First-principles data

1. BaLu2ZnSe5 [I4/mcm]: DFT-r2SCAN average volume per atom 24.5 Å³ per atom
2. Y3Cu3Sb4 [I-43d]: HSE06 with spin–orbit coupling S (undoped, 300 K) -340 μV/K, S (undoped, 600 K) -200 μV/K, S (undoped, 900 K) -130 μV/K
3. NdEr3S6 [P2_1/m], at a temperature of 300 K: DFT-r2SCAN phonon thermal conductivity 3.5 W/(m K), lattice thermal conductivity κ_pure of isotopically pure material 3.6 W/(m K), lattice thermal conductivity at a grain size of 100 nm 2.3 W/(m K), phonon thermal diffusivity 2.1 mm²/s, constant-volume volumetric heat capacity ρc_v 1.66 MJ/(m³ K), anharmonic phonon linewidth as a percentage of phonon frequency (weighted by heat capacity) 1.7
4. Hf5ZrAl3 [P63/mcm]: DFT-r2SCAN optical dielectric constant (real part, 633 nm) 4.8, Im(ε) at 633 nm 17
5. Ag4Sb [I4/m]: DFT-r2SCAN C16 -7.8 GPa
6. RbKPdS2 [Imm2]: r2SCAN+rVV10 Rb-site Vzz 4.70 ×10²¹ V/m², ηQ(Rb) 0.30, magnitude of the Rb quadrupole coupling constant 15.2 MHz, highest ν_NQR(Rb) 7.70 MHz, K-site Vzz 1.58 ×10²¹ V/m², ηQ(K) 0.50
7. SrTa3Au [I4mm]: DFT-r2SCAN mass density 11.88 g/cm3, energy relative to competing phases 609 meV per atom, crystal binding energy relative to isolated atoms 5.54 eV per atom, Fermi-level density of states 1.11 per eV per atom
8. amorphous 85.7SiO2-14.3P2O5 (mol%): r2SCAN+rVV10 (remark: a learned potential made the glass) κ_min (Cahill-Pohl, 300 K) 0.97 W/(m K), high-T Cahill-Watson-Pohl minimum thermal conductivity 1.1 W/(m K), longitudinal acoustic (LA) sound velocity vLA 5.29 km/s, transverse sound speed cT 3.25 km/s